{"formula": "Sr4Cu4BiSb3", "sg": "Imm2", "xc": "r²SCAN+D3(BJ)-ATM", "unit-cell volume (24 atoms) [Å³]": 624.6, "volume per atom [Å³]": 26.02}
{"formula": "ordered W0.5Mo0.5N", "sg": "P3m1, no. 156", "xc": "PET-MAD-S 1.6 (machine-learned potential)", "unit cell volume [Å³]": 47.37, "number of atoms in the cell": 4}
{"formula": "TiCu3", "sg": "Pm-3m, no. 221", "xc": "DFT-r2SCAN", "volume of the conventional unit cell (Z = 1) [Å³]": 52.35}
{"formula": "Ba2Ag5YSe5S", "sg": "Cm, no. 8", "xc": "DFT-PBEsol", "cell volume V [Å³]": 677.0, "number of formula units Z": 2, "volume per atom [Å³]": 24.18}
{"formula": "Fe3Zn", "sg": "R-3m", "xc": "DFT-PBEsol", "unit cell volume (hexagonal axes, 12 atoms) [Å³]": 130.7, "volume per atom [Å³]": 10.89}
{"formula": "Ag2Sb2O7", "sg": "C2/m, no. 12", "xc": "MACE-MPA-0 (machine-learned potential)", "remark": "doubtful: it relaxed to a cell whose proportions differ from the given one's by over 8%", "volume of the conventional unit cell (Z = 2) [Å³]": 355.0}
{"formula": "Ti4VMn", "sg": "C2/m, no. 12", "xc": "DFT-r2SCAN", "cell volume (Z = 2) [Å³]": 193.0}
{"formula": "NbSiAs", "sg": "P4/nmm", "xc": "DFT-PBEsol", "unit cell volume (Z = 2) [Å³]": 95.21, "volume per atom [Å³]": 15.87}
{"formula": "Ag2Al2TeS3", "sg": "C2, no. 5", "xc": "DFT-r2SCAN", "unit-cell volume [Å³]": 373.3, "number of formula units Z": 2}
{"formula": "violarite (FeNi2S4)", "sg": "Fd-3m, no. 227", "xc": "DFT-PBEsol", "unit cell volume [Å³]": 790.2, "number of atoms in the cell": 56}
{"formula": "TiMo3", "sg": "Fm-3m", "xc": "PET-OMat-S (machine-learned potential)", "unit cell volume [Å³]": 251.3, "number of formula units Z": 4, "volume per atom [Å³]": 15.70}
{"formula": "rorisite (CaFCl)", "xc": "AM05", "unit-cell volume (Z = 2) [Å³]": 102.6}